| crystal | symmetry | theory | entropy (298.15 K) [J/(mol K)] |
|---|---|---|---|
| tetragonal YAg2 | No. 139 | PBEsol | 128.67 |